Computed values

Formula; Space group; Theory; net magnetic moment μ [μB per atom]
CeRu₄Sb₁₂; Im3̄; HSE06+D3; 0.02
La3Y13; Amm2; r2SCAN meta-GGA; 0.00